First-principles data

crystal	symmetry	theory	result
BaAg₄As₂	R3̄m	SevenNet-l3i5 (machine-learned potential)	cell volume (hexagonal axes) 478.7 Å³; number of formula units Z 3
HfSSe	P3m1	DFT-LDA	cell volume V (Z = 1) 66.61 Å³
β-yttrium pyrosilicate	-	PET-OMAD-S (machine-learned potential)	conventional cell volume (22 atoms) 285.0 Å³; volume per atom 12.95 Å³
AuSc₂Ag	Fm3̄m	PET-OMAD-S (machine-learned potential)	unit-cell volume (Z = 4) 303.9 Å³
clinopyroxene MnCaGe₂O₆	-	r2SCAN+U	cell volume V 496.8 Å³; number of formula units Z 4
InTi₃O	Cmcm	SevenNet-0 (machine-learned potential)	unit-cell volume (Z = 4) 303.0 Å³; volume per atom 15.15 Å³
Zn₁₃K	Fm3̄c	SevenNet-l3i5 (machine-learned potential)	unit cell volume 1906 Å³; number of formula units Z 8
VWRhPt	Pmmm	HSEsol	unit-cell volume 55.38 Å³; number of formula units Z 1; volume per atom 13.84 Å³
SrLaAl4	P6/mmm	r²SCAN	cell volume (6 atoms) 162.2 Å³
NaCaAs	F-43m	GGA-PBEsol	unit cell volume 325.7 Å³; number of atoms in the cell 12; volume per atom 27.14 Å³
Mo₃As₂P	R32	PET-OMAD-S (machine-learned potential)	conventional cell volume (hexagonal axes, 18 atoms) 273.5 Å³
CoNi₄Li₃O₈	C2/m	r²SCAN	cell volume (Z = 2) 270.1 Å³